Simulation summary

DFT-r2SCAN gives Ca2Cu3Al in P63/mmc, No. 194 an interband ε2 (3 eV) of 6.5 and an interband ε2 (5 eV) of 4.5.

DFT-r2SCAN gives Hf3Ni in Cmcm an interband ε2 (0.5 eV) of 67, an interband ε2 (0.75 eV) of 57, an interband ε2 (1 eV) of 43, an interband ε2 (1.25 eV) of 34, an interband ε2 (1.5 eV) of 30 and an interband ε2 (2 eV) of 19.

r2SCAN+rVV10 gives Bi3Te2Se2 in C2/m, No. 12 an interband ε2 (3 eV) of 23 and an interband ε2 (5 eV) of 3.0.

DFT-r2SCAN predicts that SrLaPd2P2 in P63/mmc, No. 194 has an interband ε2 (0.5 eV) of 9.4, an interband ε2 (0.75 eV) of 19, an interband ε2 (1 eV) of 8.0, an interband ε2 (1.25 eV) of 7.0, an interband ε2 (1.5 eV) of 6.5 and an interband ε2 (2 eV) of 15.

DFT-r2SCAN gives Zr2Co3Ni in R-3m, No. 166 an interband ε2 (0.5 eV) of 56, an interband ε2 (0.75 eV) of 50, an interband ε2 (1 eV) of 52, an interband ε2 (1.25 eV) of 47, an interband ε2 (1.5 eV) of 40 and an interband ε2 (2 eV) of 27.

DFT-r2SCAN predicts that Nb2Ru5GaB2 in P4/mbm has an interband ε2 (0.5 eV) of 37, an interband ε2 (0.75 eV) of 16, an interband ε2 (1 eV) of 15, an interband ε2 (1.25 eV) of 21, an interband ε2 (1.5 eV) of 23 and an interband ε2 (2 eV) of 30.

DFT-r2SCAN gives Ba7Ru4O15Br2 in R-3m, No. 166 an interband ε2 (3 eV) of 1.8 and an interband ε2 (5 eV) of 3.5.

DFT-r2SCAN gives MnZn6 in Fm-3m an interband ε2 (0.5 eV) of 46, an interband ε2 (0.75 eV) of 42, an interband ε2 (1 eV) of 47, an interband ε2 (1.25 eV) of 64, an interband ε2 (1.5 eV) of 45 and an interband ε2 (2 eV) of 29.